We ran r²SCAN with spin–orbit coupling on SrZnBi2 (I4/mmm) (remark: The undoped crystal's own electrons and holes change the coefficient by 10 μV/K or more up to 10²⁰ per cm³ at 300 K, up to 10²¹ at 600 K and up to 10²¹ at 900 K, and the second set's often at heavier doping and lower temperature too. Those values, of which some even have their sign reversed, hang on the overlap, and on giving electrons and holes the same relaxation time. r2SCAN can close a real gap. HSE06 gives these bands no gap) and found that its undoped conductivity over relaxation time (a, 300 K) is 98 ×10¹⁸ per Ω m s, its undoped conductivity over relaxation time (a, 600 K) is 150 ×10¹⁸ per Ω m s, its undoped conductivity over relaxation time (a, 900 K) is 200 ×10¹⁸ per Ω m s, its undoped conductivity over relaxation time (c, 300 K) is 6.3 ×10¹⁸ per Ω m s, its undoped conductivity over relaxation time (c, 600 K) is 8.4 ×10¹⁸ per Ω m s and its undoped conductivity over relaxation time (c, 900 K) is 9.7 ×10¹⁸ per Ω m s.
When Ba2SrSc2O6 (I4/mmm) is calculated with r2SCAN meta-GGA, the bulk modulus is 106 GPa.